HSE06 hybrid DFT predicts that tetragonal RbCa$_2$Nb$_3$O$_{10}$ (P4/mmm) has a unit-cell volume (Z = 1) of 229.3 Å³.

r2SCAN+D3(BJ) gives sphalerite (ZnS) a unit cell volume of 152.9 Å³, a number of atoms in the cell of 8 and a volume per atom of 19.12 Å³.